Computed values

r2SCAN gives Ca2Ni12Si7 (P-6) a bulk modulus B<sub>0</sub> of 162 GPa.
r2SCAN gives Fe9Co7 (Pm-3m) a free-carrier plasma energy without interband screening of 6.54 eV, a lowest plasmon energy ħω_pl of 8.88 eV, a plasmonic quality factor −ε<sub>1</sub>/ε<sub>2</sub> at 633 nm of 0.04, a solar absorptance α<sub>s</sub> (opaque) of 38 %, a light transmittance τ<sub>v</sub> of a 10 nm layer of 24 % and a mean imaginary part of the interband dielectric function from 800 to 2500 nm of 20.
HSE06 gives Rb<sub>2</sub>RuO<sub>2</sub>F<sub>4</sub> (C2/m) a theoretical direct band gap of 3.13 eV and a theoretical electronic band gap E<sub>g</sub> with SOC included of 3.12 eV.
r2SCAN gives the (0001) surface of SrTa2O6 (P-31m) (against: SiC) a VBM depth below vacuum (semi-local functional) of 5.17 eV and a CBM depth below vacuum (semi-local functional) of 0.18 eV.
r2SCAN predicts that Mo3Si on amorphous HfO2 (remark: a learned potential made the glass) has a metal work function after separation from the dielectric of 3.944 eV and a work of separation with slabs frozen at the interface geometry of 2.147 J/m^2.
r2SCAN predicts that Sc2RhAl8 (P4/mmm) (remark: metallic, and in good metals electrons carry most of the heat) has a B/G of 1.37, a longitudinal wave velocity of 7.47 km s⁻¹, a S-wave velocity V<sub>S</sub> of 4.54 km s⁻¹, an average acoustic velocity of 5.02 km s⁻¹, a Debye characteristic temperature of 582 K and a minimum lattice contribution to the thermal conductivity of 1.4 W m⁻¹ K⁻¹.
r2SCAN gives CaCuAg (P-6m2) a free-carrier plasma energy without interband screening of 6.05 eV, a smallest eigenvalue of the unscreened plasma frequency tensor of 5.03 eV, a lowest plasmon energy ħω_pl of 7.99 eV, a plasmonic quality factor −ε<sub>1</sub>/ε<sub>2</sub> at 633 nm of 0.90, a solar absorptance α<sub>s</sub> (opaque) of 31 % and a light transmittance τ<sub>v</sub> of a 10 nm layer of 39 %.
HSE06 predicts that Rb<sub>2</sub>TlInCl<sub>4</sub> (P2/m) has a theoretical band gap of 3.73 eV.